A15 Ta$_{3}$Pt was studied in DFT-r2SCAN, where its elastic stiffness C11 equals 463 GPa, its elastic stiffness C12 equals 128 GPa and its elastic stiffness C44 equals 81.1 GPa.
Np1 Pb2 Rb3 Te6 in C2/m was studied in r²SCAN+rVV10, where its mean Bader effective charge Q$_{B}$ of Rb equals 0.77 e, its mean Bader effective charge Q$_{B}$ of Pb equals 0.79 e, its mean Bader effective charge Q$_{B}$ of Np equals 1.72 e and its mean Bader effective charge Q$_{B}$ of Te equals -0.94 e.